Computed values

Ca5Ru2Ge in I4/mcm; r²SCAN; net moment 0.3 μB/atom
BaMoO3Br2 in P3m1; r2SCAN+rVV10; net moment 0.0 μB/atom
NaPb2BiO6 in R3; r²SCAN; net moment 0.0 μB/atom
La2AsI2 in P-3m1; r2SCAN+rVV10; net moment 0.0 μB/atom
Ca2MnCl6 in C2/m; r2SCAN+U (remark: the magnetic order is undecided); net moment 0.6 μB/atom
Mg2Hg2In in I4mm; r²SCAN; net moment 0.0 μB/atom
Rb2SnTe5 in I4/mcm; r2SCAN+rVV10; net moment 0.0 μB/atom
CaFe2B2 in I4/mmm; r²SCAN; net moment 0.4 μB/atom